wurtsalt ZnZrN2 [P3m1] by TASK → theoretical excess of the least direct gap over the band gap in TASK 0.65 eV
Ag2HgI4 [P-42m] by TASK → theoretical excess of the least direct gap over the band gap in TASK 0.10 eV